First-principles data

r2SCAN predicts that Li3Sc3Ni2Sn3 (space group I-4m2, tetragonal) has a volume of the conventional unit cell (Z = 2) of 375.1 Å³.

PBE gives Lu2Ni7 (space group R-3m) a unit cell volume (hexagonal axes) of 745.7 Å³ and a number of atoms in the cell of 54.

r2SCAN gives RhPdSn (space group Pnma, orthorhombic) a cell volume of 195.0 Å³ and a number of atoms in the cell of 12.

r2SCAN predicts that Ni8Ru (space group I4/mmm, tetragonal) has a conventional cell volume (18 atoms) of 197.8 Å³.